Q: What does SOGGA give for B-Ta2O5 (space group C2/c)?
A: The ⟨ε∞⟩ is 5.712 and the directionally averaged long-wavelength refractive index is 2.390.
In experiments on Ta2O5 (phase not stated), the electronic permittivity is 4.84 (refractive index squared) and the refractive index is 2.24 (single crystal, at 514.5 nm).

Q: What does DFT (r2SCAN) give for monoclinic Rh2 Sr5 (space group C2/c, no. 15)?
A: The orbital-resolved DOS at EF for Sr 4d (eV⁻¹ per Sr atom) is 0.43 and the orbital-resolved DOS at EF for Rh 4d (eV⁻¹ per Rh atom) is 0.25.

Q: What does r2SCAN+rVV10 give for ErAs(100) on top of Bi2O2Se(103) (remark: this method failed a lab check: work of separation)?
A: The ideal work of separation is 1.40 J/m².

Q: What does r2SCAN+rVV10 give for a TiAl(101) coating on Al-terminated Ti2AlN(0001) (211 MAX structure)?
A: The ideal work of separation is 3.01 J/m², the interfacial work of adhesion (bounded above by 2γ of the metal) is 3.01 J/m², the contact angle θ is 62 ° and the interfacial separation is 2.31 Å.

Task: estimate the r2SCAN+SOC result for the (110) face of tetragonal Ag4 Mg1 Pd5 (space group P4/mmm, no. 123) (8.9 Å thin film).
Answer: calculated bandgap 0.0 eV

Task: estimate the DFT-PBEsol result for trigonal Bi1 Cd1 Cl6 Tl1 (space group P312, no. 149).
Answer: lowest optical-branch frequency at the BZ center (negative for an imaginary mode) 27.14 1/cm, ⟨ε∞⟩ 3.746, directionally averaged long-wavelength refractive index 1.935 and linear birefringence (e-ray index minus o-ray index) -0.089

Q: What does DFT (r2SCAN) give for tetragonal B2 Nb1 Ni2 (space group I4/mmm, no. 139) (remark: the magnetic order is undecided)?
A: The magnetic moment per atom is 0.0 Bohr magnetons per atom.

Task: estimate the SCAN result for hexagonal Mg7 Sn1 (space group P-6m2, no. 187) (remark: doubtful: the k-mesh, or the interpolation on it, may be too coarse).
Answer: DOS within ~0.2 eV of EF 0.452 states/eV per atom